Calculated properties

Task: estimate the r2SCAN result for monoclinic Zr₂TiNi₂Pd₂As₄ (Pm, no. 6).
Answer: Pd 4d electron count per atom (filled states) 9.1, centre of gravity of the occupied Pd 4d states with respect to the Fermi energy -4.09 eV, As 4s electron count per atom (filled states) 1.6, centre of gravity of the occupied As 4s states with respect to the Fermi energy -12.10 eV, As 4p electron count per atom (filled states) 3.8 and centre of gravity of the occupied As 4p states with respect to the Fermi energy -4.24 eV

Q: What does LDA give for Li2SnO3 (Cmmm) (+2.4% uniaxial strain along [100], other dimensions held)?
A: The lowest optical phonon frequency at Γ (imaginary shown as negative) is 206.6 cm-1.

Q: What does PBEsol give for orthorhombic Al₃GaSb₂Bi₂ (Fmm2, no. 42) (-3% uniaxial strain along [010], other dimensions held)?
A: The lowest optical phonon frequency at Γ (imaginary shown as negative) is 40.90 cm-1.

Q: What does r2SCAN give for KCuF2 (R-3m)?
A: The average electron effective mass is 1.17 m_e.

Task: estimate the r2SCAN result for trigonal CdPtUO₆ (P3̄1c, no. 163).
Answer: E_above_hull 52 meV/atom, cohesive energy per atom 5.18 eV/atom, ρ_calc 8.83 g/cm^3 and formation energy with SOC -1.965 eV/atom

Q: What does r2SCAN give for defect chalcopyrite CdGa₂S₄ (I4̄, no. 82) (remark: signs depend on the cell's orientation)?
A: The frequency-doubling coefficient d14 is 16.3 pm/V and the frequency-doubling coefficient d31 is -2.51 pm/V.

Task: estimate the r2SCAN result for rhombohedral BaMg₂Zn₂Sn₂ (R3̄m, no. 166).
Answer: optical dielectric constant (real part, 633 nm) 9.1 and imaginary dielectric function ε_2(633 nm) 27

Q: What does r2SCAN+U give for BaMgCo2F8 (P-1)?
A: The E_above_hull is 106 meV/atom and the ρ_calc is 4.22 g/cm^3.

Task: estimate the r2SCAN+rVV10 result for KSn3As3 (Pnma).
Answer: K 3p electron count per atom (filled states) 6.0, mean energy of the filled potassium 3p states measured from the valence band edge -14.90 eV, Sn 5s electron count per atom (filled states) 1.5, mean energy of the filled tin 5s states measured from the valence band edge -7.25 eV, Sn 5p electron count per atom (filled states) 2.3 and As 4s electron count per atom (filled states) 1.7

Q: What does r2SCAN give for orthorhombic Y₃Pt₅Si (Imma, no. 74)?
A: The density of states at the Fermi level is 0.44 per eV per atom.

Q: What does r2SCAN give for rhombohedral V₃FeRu₄ (R3̄m, no. 166)?
A: The plasma energy is 3.27 eV, the root-mean-square Fermi velocity is 2.65 ×10⁵ m/s, the product of resistivity and mean free path is 13.9 ×10⁻¹⁶ Ω m², the minimum plasma frequency is 3.11 eV, the plasma frequency along the direction where it is highest is 3.34 eV and the ρ × λ (best axis) is 13.2 ×10⁻¹⁶ Ω m².

Q: What does r2SCAN+U give for monoclinic CaCrF₅ (P2₁/c, no. 14)?
A: The net magnetization is 0.43 μB per atom.

Task: estimate the SevenNet-0 (machine-learned potential) result for tetragonal InSn (P4/mmm, no. 123) (+1% uniaxial strain along [100]).
Answer: cell volume per atom 27.7 Å3/atom

Q: What does HSE06 give for Sb_La in monoclinic LaSbO₄ (P2₁/c, no. 14) (remark: further charges may be stable)?
A: The (2+/0) level relative to the valence band maximum is 2.07 eV and the (2+/0) level's depth below the conduction band minimum is 2.89 eV.

Q: What does r2SCAN give for monoclinic Y₈IrIn₂ (C2/m, no. 12)?
A: The absorptive part of the interband relative permittivity at 3 eV is 10 and the absorptive part of the interband relative permittivity at 5 eV is 5.8.

Q: What does r2SCAN give for cubic CdSc₂S₄ (Fd3̄m, no. 227)?
A: The average net Bader charge per Cd atom is 1.00 e, the average net Bader charge per Sc atom is 1.90 e and the average net Bader charge per S atom is -1.20 e.